Simulation summary

BaSeBr [Immm], -3% uniaxial strain parallel to [010] / PBEsol / energy relative to the unstrained cell: 1.961 meV/atom / uniaxial stress, positive in tension: -0.598 GPa